Simulation summary

With r2SCAN meta-GGA, we obtain for Ca₄PdAu (space group P4/mmm) an elastic constant (C11) of 53.8 GPa, an elastic constant (C12) of 41.0 GPa, an elastic constant (C13) of 16.4 GPa, an elastic constant (C33) of 78.1 GPa, an elastic constant (C44) of 6.3 GPa and an elastic constant (C66) of 31.8 GPa.

With r2SCAN meta-GGA, we obtain for the (1 1 1) face of CeFe₂Al₁₀ (space group Cmcm) (outermost layer 0.5 Al (out of 2 Al), subsurface Al, Al, Al, Al, 2 Fe, Al, Al, Al, Al, 2 Al and 2 Al and, on the other side, outermost layer 1.5 Al (out of 2 Al), subsurface 2 Al and CeAl) a mean surface energy of 1.58 J/m² and a mean tensile surface stress averaged over directions of 1.0 N/m.

With r2SCAN+rVV10, we obtain for NaTiVTe₄ (space group P1) a computed band gap of 0.0 eV.

With r2SCAN meta-GGA, we obtain for CrNi₁₄Al (space group P4/mmm) a magnetic moment of 0.3 μB per atom.

With HSE06 + spin-orbit coupling, we obtain for electron transport in CaMgGe (space group Pnma) a highest power factor over relaxation time (with a coefficient of at least 100 microvolt per K, 300 K) of 11 ×10¹⁰ W/(m K² s).

Calculations on SrMn(AsO₄)₂ (space group C2/m) with r2SCAN+U and HSE06 yield an electronic permittivity of 3.70, a refractive index of 1.92, a birefringence of 0.124, a reflectance below the gap of 0.100, an electronic polarisability of 17.8 Å³ per formula unit and a highest polar longitudinal frequency of 937 cm-1.

With r2SCAN meta-GGA, we obtain for La₄Ti₃O₁₂ (space group R3̄) a bulk modulus of 165 GPa.

Calculations on La₂SbSe₅ (space group Pbam) with r2SCAN+rVV10 yield a formation energy of -1.6 eV per atom.